CsRbAu2 (R-3m) was studied in r²SCAN+rVV10, where its conventional cell volume (hexagonal axes) equals 511.3 Å³ and its number of atoms in the cell equals 12.
Within PET-OMAD-S (machine-learned potential), K2P4S7 (C2/c, no. 15) is found to have a conventional cell volume (Z = 4) of 1248 Å³.